Simulation summary

nickel tellurite (NiTeO3) in P6_3, hexagonal was studied in a test of r2SCAN+U's magnetic order (no splitting calculated), where its average altermagnetic spin splitting (HSE06) equals 0.000 eV.